2H-GaS by r2SCAN+D3 (remark: of the electrons alone, at long wavelengths) => refractive index n 2.42, birefringence δ 0.327; vs experimental value: refractive index 2.715 (at 633 nm)
Rh₄Ir (I4/m) by DFT-r2SCAN => worst-axis resistivity scaling figure of merit ρ_0 × λ 4.00 ×10⁻¹⁶ Ω m²
Y₂Cu₄InGe₃ (P4̄m2) by DFT-r2SCAN (remark: metallic, and in good metals electrons carry most of the heat) => Pugh's ductility index (B/G) 2.09, longitudinal speed of sound 4.82 km/s, shear wave velocity 2.60 km/s, average acoustic velocity 2.90 km/s, T_Debye 333 K, minimum phonon thermal conductivity 0.83 W m-1 K-1
Ti₃Nb₂Fe₇ (P3̄m1), double counting: fixed, bands: r2scan, kelvin: 600 by r2SCAN+DMFT at 600 K with a fixed double counting => proportion of states on the magnetic ions at the poorer edge of the DMFT band gap, defined as 0 if the gap is absent or set by a broad band 0.00 %
BaNbF₆ (P1̄) by DFT-r2SCAN => mean Nb spin moment together with the spin it induces in its surroundings 1 μ_B
Ti₅CN₄ (R3̄m) by DFT-r2SCAN => per-axis rms displacement of Ti atoms from equilibrium at 0 K 0.038 Å, per-axis rms displacement of C atoms from equilibrium at 0 K 0.049 Å, per-axis rms displacement of N atoms from equilibrium at 0 K 0.049 Å
I4/mmm MoSi2(001) on Imm2 SrSi6N8(100) by r2SCAN+rVV10 (remark: this method failed a lab check: work of separation) => W_sep 2.22 J m⁻²
Na₃SbTe₃ (P2₁3) by DFT-r2SCAN => bulk modulus 16 GPa
TiNbAu4 (P4/mmm) by DFT-r2SCAN => Nb quadrupolar coupling constant C_Q (absolute value) 34.1 MHz, highest-frequency Nb NQR line 5.68 MHz
I41/amd ZrSiO4(100) on F-43m ZnTe(110) by r2SCAN+rVV10 with HSE06 band edges => ΔE_v (film relative to the substrate) -3.84 eV, ΔE_c (film relative to the substrate) 0.62 eV
KSc₂F₇ (Cmmm), magnesium-on-scandium substitution (MgSc) by r2SCAN with HSE06 band edges (remark: further charges may be stable) => zero-phonon energy for electron capture at a centre of charge 0 5.24 eV, relaxation energy E_rel (electron capture, initial charge 0) 2.61 eV, mean phonon energy of the q → q − 1 electron-capture transition with q = 0 62 meV, Huang–Rhys factor (lower bound) for electron capture in the 0 charge state 42.2, classical nonradiative multiphonon (NMP) barrier for electron capture in charge state 0 0.66 eV, PL peak position for radiative electron capture by the 0 charge state 2.63 eV
Eu₂BrClF₂ (P4mm) by DFT-r2SCAN => electron band mass 0.63 m₀